{"formula": "TbAg2In", "sg": "Fm-3m, no. 225", "case": "(110) surface plane, outermost layer TbAg2In, subsurface TbAg2In", "xc": "DFT-r2SCAN", "displacement of surface terbium atoms away from the middle of the slab [angstrom]": 0.06, "displacement of surface silver atoms away from the middle of the slab [angstrom]": 0.02, "displacement of surface indium atoms away from the middle of the slab [angstrom]": -0.04}
{"formula": "CaPbMgCl6", "sg": "P-31c, no. 163", "xc": "r2SCAN+rVV10 shifted to the HSE06 gap", "n_∞": 1.83, "electronic part of the relative permittivity (ε_el)": 3.35, "refractive index n (λ = 589 nm)": 1.87, "long-wavelength Δn": 0.019, "Δn at 589 nm": 0.020, "V_d": 29}
{"formula": "Sr4PbCeO8", "sg": "P2/m, no. 10", "xc": "DFT-r2SCAN", "calculated smallest direct band-gap energy E_g,dir [eV]": 2.26, "calculated band gap including spin-orbit coupling [eV]": 2.13}
{"formula": "gallium orthovanadate", "sg": "Cmcm, no. 63", "case": "holes", "xc": "HSE06 + SOC", "peak thermoelectric power factor per relaxation time at 300 K for a thermopower magnitude of 100 μV/K or more [×10¹⁰ W/(m K² s)]": 6.3}
{"formula": "barium hexafluoroiridate(IV)", "sg": "R-3m, no. 166", "case": "+1.5% biaxial strain parallel to (11-20), zero out-of-plane strain", "xc": "DFT-PBEsol", "calculated band gap [eV]": 0.00}
{"formula": "Mn3O2F6", "sg": "P-1, no. 2", "xc": "DFT-HSE06", "maximum absolute site-projected moment within Mn spheres [μB]": 3.40}
{"formula": "Bi2Sn2Te5", "sg": "P-3m1, no. 164", "xc": "r2SCAN+rVV10", "mean vibrational wavenumber of the Bi sublattice [cm-1]": 67, "mean vibrational wavenumber of the Sn sublattice [cm-1]": 92, "mean vibrational wavenumber of the Te sublattice [cm-1]": 90}
{"formula": "zinc-blende GaSb", "sg": "F-43m", "case": "Zn on Ga's site next to a vacancy of Ga", "xc": "DFT-HSE06", "binding energy (Zn_Ga^-1 + V_Ga^-1 ⇌ (Zn_Ga–V_Ga)^-2, positive = bound) [eV]": -0.14, "binding energy (Zn_Ga^-1 + V_Ga^-2 ⇌ (Zn_Ga–V_Ga)^-3, positive = bound) [eV]": -0.32, "binding energy (Zn_Ga^-1 + V_Ga^-3 ⇌ (Zn_Ga–V_Ga)^-4, positive = bound) [eV]": -0.66}